Calculated properties

When the (001) face of Tc3P in C2/m (slab: large) is calculated with DFT (r2SCAN), the N adsorption energy (r2SCAN) is -0.71 eV, the O adsorption energy (r2SCAN) is -0.50 eV and the r²SCAN adsorption energy difference ΔE_N* − ΔE_O* is -0.21 eV.